At the PBEsol level, A-Gd₂O₃ shows a unit cell volume of 69.36 Å³ and a number of formula units Z of 1.

At the r2SCAN level, Sn₄PbSeTe₄ (I4/mmm, #139) shows a unit cell volume (Z = 2) of 636.7 Å³.

According to r²SCANh, ReCuSr₂O₆ (I4/m, #87) has a volume of the conventional unit cell of 250.4 Å³, a number of atoms in the cell of 20 and a volume per atom of 12.52 Å³.

According to HSE06, AuNi (P4/nmm, #129) (remark: doubtful: the cell isn't fully relaxed) has a unit cell volume (4 atoms) of 59.52 Å³.

According to PBE, C15 LaRh2 (Fd-3m) has a unit cell volume of 456.2 Å³ and a number of formula units Z of 8.

According to r²SCAN+rVV10, Ge3La2S6 (R3m) has a unit cell volume (hexagonal axes) of 811.7 Å³, a number of formula units Z of 3 and a volume per atom of 24.60 Å³.

According to r2SCAN, MgMn2Cr2Se6 (R-3) has a volume of the conventional unit cell (hexagonal axes) of 669.2 Å³ and a number of formula units Z of 3.

At the r²SCAN+rVV10 level, Ca3AsN (Pm-3m) shows a unit-cell volume (5 atoms) of 105.3 Å³.

At the PET-MAD-S 1.6 (machine-learned potential) level, Ir₂V₅Nb (P4̄m2, #115) shows a conventional cell volume of 113.0 Å³ and a number of formula units Z of 1.

According to PBE, AlCu (P4/mmm, #123) has a conventional cell volume of 26.98 Å³, a number of formula units Z of 1 and a volume per atom of 13.49 Å³.

At the r²SCAN-L level, Al₃MnBa (Pm3̄m, #221) shows a cell volume (Z = 1) of 107.3 Å³ and a volume per atom of 21.45 Å³.

According to r2SCAN, In₂CoSc₃ (P4/mmm, #123) has a unit-cell volume (Z = 1) of 121.0 Å³.

According to r2SCAN, Y3Ni7Pd2 (R-3m) has a volume of the conventional unit cell (hexagonal axes) of 539.3 Å³, a number of formula units Z of 3 and a volume per atom of 14.98 Å³.

At the PBE0 level, Pb3SnSTe3 (R3m) shows a unit cell volume (hexagonal axes) of 768.7 Å³, a number of formula units Z of 3 and a volume per atom of 32.03 Å³.

According to r2SCAN, Ru₃ZrSc₂Ge₃ (Amm2, #38) has a conventional cell volume of 293.0 Å³ and a number of formula units Z of 2.

According to HSE06+D3, hexagonal close-packed Tc has a unit cell volume of 27.02 Å³ and a number of atoms in the cell of 2.

At the r²SCAN+rVV10 level, Au₅SbS₄ (P2₁, #4) shows a unit cell volume (Z = 2) of 468.0 Å³.

At the vdW-DF3-opt1 level, Ga₂PbNi₂ (P6₃/mmc, #194) shows a cell volume V (Z = 2) of 164.5 Å³.

At the PET-OMAD-S (machine-learned potential) level, InAlPAs (P3m1) shows a cell volume of 289.7 Å³, a number of atoms in the cell of 12 and a volume per atom of 24.14 Å³.

According to PBEsol, Pd₂Nb (Immm, #71) has a unit cell volume (6 atoms) of 91.52 Å³ and a volume per atom of 15.25 Å³.

According to PBEsol, Bi₂Ni₂YMg (P3̄m1, #164) has a conventional cell volume of 118.0 Å³ and a number of atoms in the cell of 6.

At the r²SCANh level, Al₃GaP₂S₃ (P2₁, #4) shows a unit cell volume (Z = 2) of 387.0 Å³.

At the PET-OMat-S (machine-learned potential) level, Cu₃NiSc₄ (P4/mmm, #123) shows a cell volume of 134.6 Å³ and a number of atoms in the cell of 8.

According to LDA, rock-salt ZrN (Fm3̄m, #225) has a unit cell volume (8 atoms) of 92.48 Å³.

At the PBEsol level, Ag₄CoFeSc₆ (Amm2, #38) shows a volume of the conventional unit cell of 424.5 Å³ and a number of atoms in the cell of 24.

At the r2SCAN level, L21 InCu₂Y shows a conventional cell volume (Z = 4) of 286.9 Å³.

According to AM05, CsCl-type InRh has a cell volume of 32.22 Å³, a number of atoms in the cell of 2 and a volume per atom of 16.11 Å³.

According to r2SCAN, Sn₄Ga₃AuBa₂ (P4̄m2, #115) has a conventional cell volume (10 atoms) of 269.9 Å³.

At the r2SCAN level, Sn₂Ge₇Si (Cm, #8) shows a volume of the unit cell of 494.8 Å³, a number of atoms in the cell of 20 and a volume per atom of 24.74 Å³.

At the PBEsol level, ScSb2 (I4/mcm) shows a unit cell volume (12 atoms) of 286.9 Å³ and a volume per atom of 23.91 Å³.

At the BEEF-vdW level, Zn₂Mg₂Se₃Te (P3m1, #156) shows a volume of the conventional unit cell (8 atoms) of 218.6 Å³.

At the PBEsol level, PtCu₅TaTi (Pmm2, #25) shows a cell volume V of 107.1 Å³ and a number of formula units Z of 1.